DFT results

1. LuZrHgGa2 (space group Cmmm): r²SCAN unit cell volume (Z = 4) 400.0 Å³, volume per atom 20.00 Å³
2. Ir4CuAlGa2 (space group Amm2): r²SCAN unit cell volume (Z = 4) 430.4 Å³
3. SnZnS2 (space group P-3m1): r²SCAN unit cell volume 81.68 Å³, number of formula units Z 1, volume per atom 20.42 Å³
4. L21 Fe2TiSi: PBEsol unit cell volume (16 atoms) 178.1 Å³
5. tetragonal lead titanium oxide: MACE-MPA-0 (machine-learned potential) unit cell volume 72.19 Å³, number of atoms in the cell 5, volume per atom 14.44 Å³
6. Na2AgScF6 (space group Fm-3m): PET-MAD-S 1.6 (machine-learned potential) unit cell volume 645.6 Å³, number of atoms in the cell 40
7. Ho2Mn9B4C2 (space group P6/mmm): PBE unit cell volume 200.4 Å³, number of formula units Z 1
8. zinc-blende indium(III) phosphide: LDA unit cell volume (Z = 4) 196.7 Å³
9. Pd2CuSn (space group P4/mmm): r²SCAN unit cell volume 61.40 Å³, number of formula units Z 1, volume per atom 15.35 Å³
10. Si2Te3 (disilicon tritelluride) (space group C2/c): HSE06 unit cell volume (20 atoms) 749.6 Å³, volume per atom 37.48 Å³
11. Ta2GaC MAX phase (space group P63/mmc): GAM unit cell volume (8 atoms) 112.2 Å³
12. CaLa2Se4 (space group I-42d): HSEsol unit cell volume (28 atoms) 713.2 Å³